Calculated properties

[HSEsol] Al2TeS (space group P4/mmm, no. 123): unit cell volume = 82.89 Å³, number of formula units Z = 1
[PBEsol] paraelectric LN: unit cell volume (hexagonal axes) = 317.4 Å³, number of atoms in the cell = 30, volume per atom = 10.58 Å³
[revPBE] GeSi2 (space group P3m1, no. 156): unit cell volume = 131.0 Å³, number of atoms in the cell = 6
[Stillinger-Weber (force field)] zinc telluride (ZnTe) (space group P63mc, no. 186): unit cell volume = 227.1 Å³, number of formula units Z = 4, volume per atom = 28.39 Å³
[MACE-MPA-0 (machine-learned potential)] indium gallium aluminum arsenide (In2GaAl3As6) (space group Cm, no. 8): unit cell volume = 607.3 Å³, number of formula units Z = 2, volume per atom = 25.30 Å³
[r2SCAN] Zn3CdHgSeTe4 (space group Pm): unit cell volume = 599.5 Å³, number of formula units Z = 2
[r2SCAN+rVV10] Ni2GeTe5 (space group R3m): unit cell volume (hexagonal axes) = 572.9 Å³, number of atoms in the cell = 24
[r2SCAN+U] potassium copper phosphate (KCuPO4) (space group Cmce, no. 64): unit cell volume = 816.5 Å³, number of formula units Z = 8, volume per atom = 14.58 Å³
[r2SCAN+rVV10] BaGa2Sb2O7 (space group C2, no. 5): unit cell volume (Z = 2) = 420.7 Å³
[r2SCAN] InN (space group F-43m): unit cell volume = 125.3 Å³, number of atoms in the cell = 8
[GAM] Ga3B3As4Sb2 (space group P3m1): unit cell volume (12 atoms) = 248.5 Å³
[PBEsol] titanium germanide (Ti2Ge) (space group I4/mcm, no. 140): unit cell volume = 189.5 Å³, number of atoms in the cell = 12
[LDA+U] MgCd3S2Te2 (space group Fmm2): unit cell volume (32 atoms) = 892.0 Å³, volume per atom = 27.88 Å³
[GFN1-xTB (tight binding)] Sn2Si7C (space group R3m): unit cell volume (hexagonal axes) = 637.2 Å³, number of atoms in the cell = 30, volume per atom = 21.24 Å³
[r2SCAN+U] Ba3Ho2Cu2PtO10 (space group C2/m, no. 12): unit cell volume = 513.4 Å³, number of formula units Z = 2
[PBEsol] Li2Pd intermetallic (space group P6/mmm, no. 191): unit cell volume (Z = 1) = 40.55 Å³, volume per atom = 13.52 Å³